First-principles data

## orthorhombic PdNa<sub>2</sub>O<sub>2</sub> (space group Cmc2<sub>1</sub>)
r2SCAN shifted to the HSE06 gap results
direct absorption onset at α = 1 μm⁻¹: 3.89 eV
calculated absorption onset energy minus bandgap: 0.51 eV
direct absorption onset at α = 10 μm⁻¹: 3.96 eV
α<sub>dir</sub>(589 nm): 0.00 per μm
η<sub>max</sub> of an ideal 0.5 μm thick solar cell (direct transitions only): 0.1 %

## NaAg3Cl3Br (space group P4/mmm)
WC results
electron band mass: 0.25 mₑ

## orthorhombic PtNi<sub>2</sub>Hf (space group Cmcm)
r2SCAN results
average volume per atom: 13.8 Å³ per atom

## I-42d CuAlSe2(101) on I4/mmm Ba2HfS4(110)
r2SCAN+rVV10 with HSE06 band edges results
valence band offset E<sub>v</sub>(CuAlSe<sub>2</sub>) − E<sub>v</sub>(Ba<sub>2</sub>HfS<sub>4</sub>): 0.61 eV
conduction band offset E<sub>c</sub>(CuAlSe<sub>2</sub>) − E<sub>c</sub>(Ba<sub>2</sub>HfS<sub>4</sub>): 1.30 eV

## Zn2SnSiN4 (space group Pmn21)
r2SCAN results
net magnetization: 0.00 μB per atom

## monoclinic Pb<sub>2</sub>RuMgO<sub>6</sub> (space group C2/m)
PBEsol results
lowest zone-center optical phonon frequency (negative if imaginary): 54.09 cm^-1

## orthorhombic PtRhVNb (space group Pmmm)
r2SCAN results
shear modulus μ: 113 GPa
modulus of elasticity in tension: 291 GPa
negative ratio of transverse to axial strain: 0.29
theoretical density: 12.3 g/cm3
bulk modulus of elasticity: 225 GPa
Ranganathan–Ostoja-Starzewski anisotropy index: 0.82

## tetragonal Sn<sub>3</sub>O<sub>4</sub> (space group P4<sub>2</sub>/mbc), Cl<sub>O</sub>, at (x, y, z) = (0.33, 0.83, 0.25), Wyckoff 8g
r2SCAN with HSE06 band edges results
zero-phonon line for hole capture in charge state -1: 1.56 eV
classical activation barrier to radiationless hole capture at a centre of charge -1: 0.03 eV

## monoclinic ordered Ta<sub>0.5</sub>Nb<sub>0.5</sub>O<sub>2</sub> (space group C2/m), (110) face, top layer O, then O and Ta
r2SCAN results
outward shift δz of outer O atoms with respect to mid-slab: 0.02 angstrom

## Ti6FeZn (space group I4/mmm)
r2SCAN results
remark: metallic, and in good metals electrons carry most of the heat
bulk modulus divided by modulus of rigidity: 2.12
longitudinal acoustic velocity: 5.55 km/s
shear sound velocity: 2.98 km/s
average speed of sound: 3.33 km/s
θ<sub>Debye</sub>: 395 K
κ<sub>ph</sub>,min: 1.0 W m-1 K-1

## triclinic CrSr<sub>2</sub>N<sub>3</sub> (space group P-1), self-localized hole
r2SCAN results
trapping energy E<sub>trap</sub>: 0.28 eV
level position above the VBM: 0.67 eV
energy cost of the lattice distortion: 0.39 eV

## monoclinic Sn<sub>2</sub>ScAgTe<sub>4</sub> (space group P2/m)
r2SCAN+rVV10 results
N(E<sub>F</sub>) with SOC: 0.02 per eV per atom

## monoclinic V<sub>3</sub>Ga<sub>2</sub>MgO<sub>8</sub> (space group C2/m)
r2SCAN+U results
theoretical density: 5.07 g/cm3

## RbBeInBr4 (space group P21/m)
r2SCAN+rVV10 shifted to the HSE06 gap results
long-wavelength index of refraction: 1.91
high-frequency relative permittivity: 3.66
n(589 nm): 1.97
optical anisotropy Δn in the long-wavelength limit: 0.025
birefringence (λ = 589 nm): 0.030
Abbe's number: 21

## rhombohedral Zr<sub>3</sub>CoS<sub>6</sub> (space group R-3)
r2SCAN results
remark: metallic, and in good metals electrons carry most of the heat
bulk modulus divided by modulus of rigidity: 1.53
longitudinal acoustic velocity: 5.36 km/s
shear sound velocity: 3.17 km/s
average speed of sound: 3.51 km/s
θ<sub>Debye</sub>: 386 K
κ<sub>ph</sub>,min: 0.89 W m-1 K-1

## trigonal YGdRb<sub>2</sub>Te<sub>4</sub> (space group P-3m1)
r2SCAN+rVV10 results
ΔE to next VB (same spin): 0.00 eV

## orthorhombic CoSc<sub>3</sub>Si<sub>2</sub> (space group Pnma)
r2SCAN results
closest Co–Si contact distance: 2.35 angstrom
closest Sc–Co contact distance: 2.59 angstrom
closest Sc–Si contact distance: 2.73 angstrom

## rhombohedral MoY<sub>6</sub>O<sub>12</sub> (space group R-3), H<sub>i</sub>
r2SCAN with HSE06 band edges results
remark: further charges may be stable
transition level ε(0/+) measured from the VBM: 2.60 eV
transition level ε(0/+) measured down from the CBM: 1.04 eV

## orthorhombic K<sub>2</sub>S<sub>5</sub> (space group P2<sub>1</sub>2<sub>1</sub>2<sub>1</sub>), electron carriers
HSE06 with spin–orbit coupling results
Seebeck coefficient at 600 K and a carrier concentration of 1e+18 cm⁻³: -670 μV/K
Seebeck coefficient at 600 K and a carrier concentration of 1e+19 cm⁻³: -472 μV/K
Seebeck coefficient at 600 K and a carrier concentration of 1e+20 cm⁻³: -277 μV/K
Seebeck coefficient at 600 K and a carrier concentration of 1e+21 cm⁻³: -100 μV/K

## hexagonal NiCo<sub>5</sub> (space group P-62m)
PBEsol+DMFT at 600 K with a fixed double counting results
spectral weight on magnetic ions normalised to the total at the poorer edge of the DMFT energy gap, assigned 0 if there is no gap or a broad band sets it: 0.00 %

## Be4S3O (space group P-43m), on the lattice of Be4Se3O
r2SCAN results
calculated E<sub>g</sub>^dir: 3.043 eV

## tetragonal Al<sub>6</sub>Co<sub>4</sub>NbTa (space group I4/mmm), biaxial ε<sub>∥</sub> = +0.5%, (100) plane
PET-OMAD-S (machine-learned potential) results
lowest zone-center optical phonon frequency (negative if imaginary): 116.6 cm^-1

## tetragonal FeNi (space group P4<sub>2</sub>/mmc), initial structure: P42/mmc
PBEsol+DMFT results
maximum dynamically screened moment of a d shell in the paramagnetic state: 2.198 μB
max. d-shell μ<sub>inst</sub>: 2.562 μB

## monoclinic Co<sub>3</sub>MgP<sub>8</sub>O<sub>24</sub> (space group C2)
r2SCAN+U results
closest P–O contact distance: 1.47 angstrom
closest Mg–O contact distance: 2.00 angstrom
closest Co–O contact distance: 2.02 angstrom